According to OFR2, monoclinic PbHgCu₂SSe₃ (Cm, monoclinic) has a unit cell volume of 388.1 Å³ and a number of atoms in the cell of 16.